KLaIn2I6 in R3 by PET-OMAD-S+D3(BJ) (machine-learned potential) (remark: doubtful: it relaxed to a cell whose proportions differ from the given one's by over 8%) => volume of the unit cell (hexagonal axes) 1245 Å³, number of formula units Z 3
Fe3CoPtNi in P3m1, trigonal by PET-OMat-S (machine-learned potential) => volume of the unit cell (Z = 1) 73.38 Å³
MgCdTe2 in I-42d, tetragonal by MACE-MPA-0 (machine-learned potential) => unit cell volume 570.8 Å³, number of formula units Z 4
CuC2NH5I in C2/c, monoclinic by HSE06+D3 => unit cell volume (Z = 8) 914.4 Å³, volume per atom 11.43 Å³
CoPtCl6 in C2/c, monoclinic by r2SCAN+U+rVV10 => cell volume 722.9 Å³, number of atoms in the cell 32
Ga6As5Sb in Pmm2 by r2SCAN => unit cell volume 284.4 Å³, number of atoms in the cell 12
HgAsSe2 in R-3m by PBEsol+D3(BJ) => cell volume (hexagonal axes, 12 atoms) 257.9 Å³
thortveitite-type calcium pyroarsenate by r2SCAN => unit cell volume 316.8 Å³, number of formula units Z 2
VGeAs in I4mm, tetragonal by PET-OMAD-S (machine-learned potential) => unit-cell volume (Z = 2) 86.41 Å³
Ru5CoAl6 in Cmmm, orthorhombic by PBEsol => unit-cell volume 309.6 Å³, number of atoms in the cell 24, volume per atom 12.90 Å³
PrSeF in P4/nmm by HSE06 => cell volume V (6 atoms) 117.6 Å³
V4W3 in I4/mmm, tetragonal by PET-OMAD-S (machine-learned potential) => unit cell volume 197.8 Å³, number of atoms in the cell 14, volume per atom 14.13 Å³
AgAuTe2 in P4/mmm by r2SCAN+rVV10 => cell volume (4 atoms) 95.48 Å³
AuZn16Ge8Si8As31 in P1 by HSE06 => cell volume (64 atoms) 1425 Å³
CaScSe2 in P4/mmm, tetragonal by LDA => conventional cell volume 85.51 Å³, number of formula units Z 1
Sc3Ir2Cu in Cmmm, orthorhombic by r2SCAN => unit-cell volume 200.4 Å³, number of atoms in the cell 12, volume per atom 16.70 Å³
bismuth in Fmmm, orthorhombic by PBE+D3(BJ) => unit-cell volume 261.4 Å³, number of atoms in the cell 8
NaRhAs in P4/nmm, tetragonal by r2SCAN => unit-cell volume 113.5 Å³, number of atoms in the cell 6
SrMg2Zr2O7 in Imm2, orthorhombic by PBEsol => unit cell volume 301.3 Å³, number of formula units Z 2
MnInF5 in Cmcm, orthorhombic by PBE+U => cell volume 446.0 Å³, number of formula units Z 4
HfTiRhAu3 in P4mm by PBEsol => volume of the unit cell (6 atoms) 100.7 Å³, volume per atom 16.79 Å³
BaSrMn2O6 in Fm-3m, cubic by PBE (remark: not the ground state) => unit-cell volume (40 atoms) 474.3 Å³
SrCaNF in R3m, rhombohedral by PBEsol => volume of the unit cell (hexagonal axes, Z = 3) 200.8 Å³
Hg3Mg3S5Te in P3m1, trigonal by r2SCAN => unit-cell volume 309.0 Å³, number of atoms in the cell 12
Pd5Ag3Au4 in P-4m2, tetragonal by r2SCAN => cell volume (Z = 1) 195.7 Å³
MgZnSe2 in P3m1, trigonal by rSCAN => unit cell volume 195.4 Å³, number of atoms in the cell 8
TiNbPd4 in Cmmm by PET-MAD-S 1.6 (machine-learned potential) => cell volume V 187.4 Å³, number of atoms in the cell 12, volume per atom 15.62 Å³
Lu6C2O2N in C2/m by r2SCAN => cell volume (Z = 2) 332.0 Å³
Au8GaGe2 in P2/m, monoclinic by r2SCAN => unit cell volume 202.7 Å³, number of atoms in the cell 11
CoAu3Al4 in P-3m1 by r2SCAN => volume of the conventional unit cell 136.6 Å³, number of atoms in the cell 8
Y2Ti3Ni in R-3m, rhombohedral by r2SCAN => volume of the unit cell (hexagonal axes) 363.4 Å³, number of atoms in the cell 18
Ir2RhNi in I-4m2, tetragonal by r2SCAN+rVV10 => volume of the unit cell (Z = 2) 104.7 Å³